At the GGA-PBEsol level, Cr2V in Fd-3m (keeping the NbCr2 lattice) shows a lowest optical phonon at the zone centre (negative if imaginary) of 170.6 cm⁻¹. At the rVV10 level, Al4Ni3Rh in P4/mmm shows a lowest optical phonon at the zone centre (negative if imaginary) of 123.6 cm⁻¹. According to EAM (force field), AgTi4 in I4/mmm (+3% shear strain between [100] and [001]) has a lowest optical phonon at the zone centre (negative if imaginary) of 80.97 cm⁻¹. At the rVV10 level, 2H-WS2 in P63/mmc (+1.12% shear strain between [11-20] and [0001]) shows a lowest optical phonon at the zone centre (negative if imaginary) of 23.68 cm⁻¹. According to GGA-PBEsol, In3Ag4MgCa2 in P-4m2 has a lowest optical phonon at the zone centre (negative if imaginary) of 40.42 cm⁻¹. At the r2SCAN+D3(BJ)-ATM level, calcium orthostannate (Ca2SnO4) in Pbam (at 12 gigapascals) shows a lowest optical phonon at the zone centre (negative if imaginary) of 114.4 cm⁻¹, a mean electronic relative permittivity of 3.663 and a long-wavelength refractive index (mean over directions) of 1.914. At the r²SCAN level, WTiO5 in Amm2 shows a lowest optical phonon at the zone centre (negative if imaginary) of -353.8 cm⁻¹. At the WC level, InCd3 in Pm-3m (+2.4% equibiaxial strain in (001)) shows a lowest optical phonon at the zone centre (negative if imaginary) of 54.75 cm⁻¹. According to r²SCAN, wurtzite InAs in P63mc (-1.6% uniaxial strain along [0001]) has a lowest optical phonon at the zone centre (negative if imaginary) of 40.39 cm⁻¹. According to HSE, CaF2-type nickel disilicide (+2.4% equibiaxial strain in (111)) has a lowest optical phonon at the zone centre (negative if imaginary) of 278.2 cm⁻¹. At the r²SCAN level, CuNiLaCa in Amm2 shows a lowest optical phonon at the zone centre (negative if imaginary) of 79.98 cm⁻¹. At the PBEsol+D3 level, LiLaTe2 in R-3m shows a lowest optical phonon at the zone centre (negative if imaginary) of 99.13 cm⁻¹.